With r²SCAN+rVV10, we obtain for Ca6Bi3P (calcium bismuth phosphide) in C2/m a conventional cell volume of 694.0 Å³, a number of formula units Z of 2 and a volume per atom of 34.70 Å³. Calculations on SrMg2As2 (strontium magnesium arsenide) in I4/mmm with r2SCAN meta-GGA yield a conventional cell volume (10 atoms) of 244.2 Å³. Calculations on PbBr2 in Cmce with rev-vdW-DF2 yield a conventional cell volume (Z = 4) of 434.3 Å³. Calculations on BaSr5Zr6O18 (barium strontium zirconium oxide) in P-6m2 with MACE-MPA-0 (machine-learned potential) yield a conventional cell volume (Z = 1) of 464.1 Å³ and a volume per atom of 15.47 Å³. Calculations on Ca3STe2 in P-3m1 with AM05 yield a conventional cell volume (Z = 1) of 169.9 Å³. Calculations on Sn3Te (tin telluride) in P4/mmm with r²SCAN+rVV10 yield a conventional cell volume of 118.3 Å³ and a number of atoms in the cell of 4. With rigid-ion Morse (force field), we obtain for TiGeO4 in Cm (remark: doubtful: it relaxed to a cell whose proportions differ from the given one's by over 8%) a conventional cell volume (24 atoms) of 279.4 Å³. Calculations on GeSi3O8 in C2 with rigid-ion Morse (force field) yield a conventional cell volume of 347.6 Å³ and a number of formula units Z of 2. With DFT (PBEsol), we obtain for intermetallic Re5RuAl7 in P4/nmm a conventional cell volume (26 atoms) of 362.7 Å³. With r²SCAN+rVV10, we obtain for intermetallic PdNi8CuSn2 in P3m1 a conventional cell volume (12 atoms) of 147.2 Å³. Calculations on Al5N2AsSb2 in R3m with r2SCAN meta-GGA (remark: doubtful: it relaxed to a cell whose proportions differ from the given one's by over 8%) yield a conventional cell volume (hexagonal axes, Z = 3) of 586.0 Å³. Calculations on intermetallic Hf2RuAl3 in R-3m with HSE06 hybrid DFT yield a conventional cell volume (hexagonal axes, Z = 3) of 300.2 Å³. With PET-OMat-S (machine-learned potential), we obtain for intermetallic WNbMo2 in Fm-3m a conventional cell volume of 262.5 Å³ and a number of formula units Z of 4. With r²SCAN+rVV10, we obtain for rock-salt thorium monoselenide a conventional cell volume of 207.7 Å³, a number of formula units Z of 4 and a volume per atom of 25.96 Å³. Calculations on PdAuO2 (palladium gold oxide) in Pmmm with r2SCAN meta-GGA yield a conventional cell volume of 55.08 Å³ and a number of formula units Z of 1. With r²SCAN+D3(BJ), we obtain for VSb2S6 in R3 a conventional cell volume (hexagonal axes, 27 atoms) of 608.2 Å³.